DFT results

## MnGeTeO$_6$ (P$\bar{3}$1c, #163), at T = 600 K
r2SCAN+U results
median velocity of phonons carrying heat along the worst-conducting direction: 2.1 km s⁻¹
median τ$_{ph}$ (heat carriers, lowest-κ direction): 6.4 ps

## CsRu2As2 (I4/mmm)
r²SCAN results
number of electrons in occupied 5p states per Cs atom: 6.0
occupied Cs 5p band center relative to the Fermi level: -9.30 eV
number of electrons in occupied 4d states per Ru atom: 7.4
occupied Ru 4d band center relative to the Fermi level: -2.13 eV
number of electrons in occupied 4s states per As atom: 1.6
occupied As 4s band center relative to the Fermi level: -11.14 eV

## HfPdNiAl (P63mc)
GGA-PBEsol results
single-crystal elastic constant C33: 266.3 GPa
single-crystal elastic constant C44: 56.50 GPa
Poisson's ratio ν$_H$ in the Hill approximation: 0.334
polycrystalline longitudinal elastic wave velocity v$_l$: 5.006 km s⁻¹
v$_t$ (polycrystal): 2.500 km s⁻¹
Debye characteristic temperature from elastic data: 336.1 K

## Sc$_5$TiC$_4$ (C2/m, #12)
r²SCAN results
main component V$_{zz}$ of the EFG tensor at Ti: -1.07 ×10²¹ V/m²
η$_Q$(Ti): 0.51
magnitude of C$_Q$(Ti): 6.41 MHz
position of the highest-frequency peak in the titanium NQR spectrum: 1.34 MHz

## In$_{0.625}$Ga$_{0.375}$As$_{0.8125}$P$_{0.1875}$–In$_{0.4375}$Al$_{0.5625}$As$_{0.75}$P$_{0.25}$ heterointerface on a (001) InP substrate
HSE06 + SOC results
conduction-band offset (In$_{0.4375}$Al$_{0.5625}$As$_{0.75}$P$_{0.25}$ minus In$_{0.625}$Ga$_{0.375}$As$_{0.8125}$P$_{0.1875}$): 0.680 eV
valence-band offset (In$_{0.625}$Ga$_{0.375}$As$_{0.8125}$P$_{0.1875}$ minus In$_{0.4375}$Al$_{0.5625}$As$_{0.75}$P$_{0.25}$): 0.264 eV
theoretical E$_g$(In$_{0.625}$Ga$_{0.375}$As$_{0.8125}$P$_{0.1875}$): 0.725 eV
theoretical E$_g$(In$_{0.4375}$Al$_{0.5625}$As$_{0.75}$P$_{0.25}$): 1.67 eV

## Mn$_3$In$_2$Cl$_8$ (C2/m, #12)
r2SCAN+rVV10 results
site magnetic moment (max.): 4.42 Bohr magnetons
J$_s$: 0.00 T
energy advantage of parallel spin alignment over the best alternative arrangement: -3 meV per magnetic atom

## Bi$_2$O$_2$(SO$_4$) (C2/c, #15), conduction electrons
r2SCAN + SOC results
(PF/τ)_max (300 K, abs(S) ≥ 100 μV/K): 4.4 ×10¹⁰ W/(m K² s)

## cubic GaAs (110) on a trigonal CaMg$_2$As$_2$ (10$\bar{1}$1) substrate
r2SCAN+rVV10 results
ideal work of separation: 0.445 J/m2
minimum interfacial distance: 2.61 Å
dipole-induced potential shift at the interface: 1.11 eV

## MnCu$_3$Te$_4$ (P$\bar{4}$3m, #215), Cu$_{Mn}^{×}$, 32-site supercell
r²SCAN results
remark: doubtful
total magnetization of the cell: 8.773 Bohr magnetons

## MgFeV(P$_2$O$_7$)$_2$ (P1, #1)
r2SCAN+U results
enthalpy of formation: -2.49 eV/atom

## LaPdIn$_4$Ga$_2$ (P4/mmm, #123)
HSE results
density of states within about 0.4 eV of the Fermi energy: 0.246 states/eV per atom

## filled skutterudite LaFe$_4$As$_{12}$
r²SCAN results
main component V$_{zz}$ of the EFG tensor at La: 0.00 ×10²¹ V/m²
main component V$_{zz}$ of the EFG tensor at Fe: 2.11 ×10²¹ V/m²
η$_Q$(Fe): 0.00
main component V$_{zz}$ of the EFG tensor at As: -15.3 ×10²¹ V/m²
η$_Q$(As): 0.34
magnitude of C$_Q$(As): 115 MHz

## ZnVAs$_2$O$_7$ (P2$_1$/c, #14)
r2SCAN+U results
b-axis electron effective mass: 5.3 mₑ
effective mass m$_n$* for electrons 7° away from the c axis: 12 mₑ
m$_e$* (7° from a*): 23 mₑ

## Li4TiTcO6 (C2)
r²SCAN results
average net Bader charge per Li atom: 0.90 e
average net Bader charge per Ti atom: 2.30 e
average net Bader charge per Tc atom: 2.03 e
average net Bader charge per O atom: -1.32 e

## KTl$_2$LaS$_3$ (P2$_1$/m, #11)
DD-RSH-CAM with spin-orbit coupling results
theoretical electronic band gap: 2.48 eV

## α-Ti$_3$AlC$_2$, dilute limit of Si doping
r²SCAN results
remark: it replaces Al; with a chemical potential of -0.78 eV for the replaced atom
solution enthalpy referenced to the pure solute element: -1.02 eV